{"formula": "Nb3NaO8", "sg": "Pmmn, #59", "xc": "HSE", "calculated Eg (direct) [eV]": 4.31, "calculated fundamental gap including spin–orbit effects [eV]": 4.14}
{"formula": "C14H12N2O3S", "sg": "P-1, #2", "xc": "HSE", "calculated Eg (direct) [eV]": 3.34, "calculated fundamental gap including spin–orbit effects [eV]": 3.28}
{"formula": "Pd3P2S8", "sg": "P-3m1, #164", "case": "using the r2SCAN-rVV10 relaxed structure", "xc": "B3LYP", "calculated Eg (direct) [eV]": 3.13}
{"formula": "B3ON2F", "sg": "P2_12_12_1, #19", "xc": "HSE", "calculated Eg (direct) [eV]": 6.00}
{"formula": "TeSeO", "sg": "P2_1/m, #11", "xc": "HSE", "calculated Eg (direct) [eV]": 2.08, "calculated fundamental gap including spin–orbit effects [eV]": 1.85, "calculated smallest direct gap including spin–orbit coupling (SOC) [eV]": 1.98}
{"formula": "CuRbCl2", "sg": "R-3m, #166", "xc": "HSE", "calculated Eg (direct) [eV]": 5.07, "calculated fundamental gap including spin–orbit effects [eV]": 4.74}
{"formula": "AuK4RbP2", "sg": "P6_3/mmc, #194", "xc": "HSE", "calculated Eg (direct) [eV]": 1.26, "calculated fundamental gap including spin–orbit effects [eV]": 1.21, "calculated smallest direct gap including spin–orbit coupling (SOC) [eV]": 1.21}
{"formula": "Ba3BO7P", "sg": "P6_3mc, #186", "xc": "r²SCAN", "calculated Eg (direct) [eV]": 3.87}
{"formula": "GaCa3As3", "sg": "P6_3/m, #176", "xc": "HSE", "calculated Eg (direct) [eV]": 2.22, "calculated fundamental gap including spin–orbit effects [eV]": 1.75}
{"formula": "C13H15ClN2O6", "sg": "P2_1, #4", "xc": "HSE", "calculated Eg (direct) [eV]": 2.97, "calculated fundamental gap including spin–orbit effects [eV]": 2.97}
{"formula": "UTm6O12", "sg": "R-3, #148", "xc": "r²SCAN", "remark": "4f levels left out", "calculated Eg (direct) [eV]": 2.16, "calculated fundamental gap including spin–orbit effects [eV]": 1.95, "calculated smallest direct gap including spin–orbit coupling (SOC) [eV]": 1.99}
{"formula": "Mg2GaPN4", "sg": "Pmn21", "xc": "HSE", "calculated Eg (direct) [eV]": 4.09, "calculated fundamental gap including spin–orbit effects [eV]": 4.09}
{"formula": "OsScO4", "sg": "P-42_1m, #113", "xc": "HSE", "calculated Eg (direct) [eV]": 1.73}
{"formula": "MgK2I2Br2", "sg": "C2/m, #12", "xc": "r2SCAN+rVV10", "calculated Eg (direct) [eV]": 4.28, "calculated fundamental gap including spin–orbit effects [eV]": 4.07}
{"formula": "Ca4Ba3H12Cl2", "sg": "P-6, #174", "xc": "HSE", "calculated Eg (direct) [eV]": 4.42, "calculated fundamental gap including spin–orbit effects [eV]": 3.85}
{"formula": "NbCrBa2O6", "sg": "P6_3/mmc, #194", "xc": "HSE", "calculated Eg (direct) [eV]": 3.30}